DFT results

crystal; space group; method; result
ordered Mg₀.₅Zn₀.₅SnO₃; #146; DD-r2SCANH with spin-orbit coupling; DD-r2SCANH minimum direct gap minus fundamental gap 0.15 eV
Ti₂PbC MAX phase; -; phonons alone in r2SCAN, at 300 K; r2SCAN electron mean free path at 300 K 7.0 nm